Computed values

| crystal | space group | functional | isotropic shear modulus μ (Hill approximation) [GPa] | modulus of elasticity (Hill average) [GPa] | Poisson's ratio (Voigt–Reuss–Hill average) | longitudinal sound velocity vl (polycrystalline) [km s⁻¹] | transverse wave speed cT in a polycrystalline solid [km s⁻¹] | Debye temperature from elastic constants [K] |
|---|---|---|---|---|---|---|---|---|
| BaCoTaO5 | C2/c | MACE-MPA-0 (machine-learned potential) | 38.27 | 102.8 | 0.344 | 5.047 | 2.463 | 333.7 |